DFT results

crystal  space group  method  remark  result
Li6 S3 Sb2 Se3  P1  GGA-PBE  -  unit-cell volume (14 atoms) 311.5 Å³
Co2 Ti1 V1  Pmm2  SevenNet-0 (machine-learned potential)  -  unit-cell volume 49.98 Å³; number of formula units Z 1
C3HB2N2  P-3m1  r2SCAN+rVV10  -  unit-cell volume (16 atoms) 118.9 Å³
As2 K2 Ni1  Cmcm  r2SCAN+rVV10  -  unit-cell volume 513.2 Å³; number of atoms in the cell 20
La2 N1 P1  R-3m  HSE  -  unit-cell volume (hexagonal axes, Z = 3) 271.9 Å³
S3 Te2 Zn5  C2  Stillinger-Weber (force field)  -  unit-cell volume (20 atoms) 467.0 Å³
L12 FePt3  Pm-3m  LDA  -  unit-cell volume (4 atoms) 55.84 Å³
Ni5 Sb3 Y1  Cmcm  r²SCAN  -  unit-cell volume (36 atoms) 600.5 Å³; volume per atom 16.68 Å³
Ga3 Mn15 Sb2  I4/mmm  GGA-PBE  -  unit-cell volume 529.6 Å³; number of formula units Z 2; volume per atom 13.24 Å³
Br2 I2 O1 Tl1 W1  C2/m  r2SCAN+rVV10  -  unit-cell volume (Z = 2) 399.7 Å³; volume per atom 28.55 Å³
Hg1 Na1 S4 Sb1  I-4  HSE  -  unit-cell volume (Z = 2) 420.2 Å³
O2 Sc1  C2/m  SevenNet-l3i5+D3(BJ) (machine-learned potential)  -  unit-cell volume (12 atoms) 127.4 Å³
Ce1 P2 S7 Tl2  P21/c  vdW-DF2  -  unit-cell volume 1386 Å³; number of formula units Z 4; volume per atom 28.88 Å³
FeCoSi2  P21  r²SCAN  -  unit-cell volume 85.60 Å³; number of formula units Z 2
Cu3Sn2O5  P1  r2SCAN+rVV10  -  unit-cell volume 949.6 Å³; number of atoms in the cell 80; volume per atom 11.87 Å³
Ir1 Ru3  P63/mmc  r²SCAN  -  unit-cell volume 109.2 Å³; number of formula units Z 2
Sr4Sb2O  I4mm  TM  doubtful  unit-cell volume (14 atoms) 423.5 Å³; volume per atom 30.25 Å³
Ga3Al3Sb4As2  P3m1  WC  -  unit-cell volume (Z = 1) 320.2 Å³
LiH3SO  C2/m  MACE-MPA-0+D3(BJ) (machine-learned potential)  -  unit-cell volume 267.6 Å³; number of atoms in the cell 24
SrCaVO4  I4mm  GGA-PBEsol  -  unit-cell volume (Z = 2) 172.2 Å³
hexagonal InGaO3  P63/mmc  r2SCAN0  -  unit-cell volume 112.4 Å³; number of atoms in the cell 10
Al1 P2 Sb1  P-4m2  GGA-PBEsol  -  unit-cell volume (Z = 1) 97.70 Å³; volume per atom 24.42 Å³
Al3 Pt1 Ti2  R-3m  HSE  -  unit-cell volume (hexagonal axes) 279.0 Å³; number of formula units Z 3
Ag1 S6 Sc1 Sn2  C2/m  r²SCAN  -  unit-cell volume (Z = 2) 448.8 Å³
Au1 Bi1 O1 Te1  P4/nmm  r²SCAN  -  unit-cell volume 168.5 Å³; number of formula units Z 2; volume per atom 21.06 Å³
B1 In4 P5  R3m  PET-OMat-S (machine-learned potential)  -  unit-cell volume (hexagonal axes, Z = 3) 704.9 Å³
half-Heusler ErPdBi  -  HSE  -  unit-cell volume (Z = 4) 291.2 Å³
In1 Ni2 Ti2  P4/mbm  OFR2  -  unit-cell volume 145.5 Å³; number of atoms in the cell 10; volume per atom 14.55 Å³
Sn1 W3  Pm-3n  r2SCAN+SOC  -  unit-cell volume 133.6 Å³; number of atoms in the cell 8
Br3 Te1  Cm  PET-OMAD-S+D3(BJ) (machine-learned potential)  -  unit-cell volume 484.0 Å³; number of atoms in the cell 16
La3Rh2Cu2Si4  Immm  r²SCAN  -  unit-cell volume (Z = 2) 427.2 Å³; volume per atom 19.42 Å³
Ni1 Pd6 Tl1 Zn2  P4/nmm  r²SCAN  -  unit-cell volume 295.4 Å³; number of atoms in the cell 20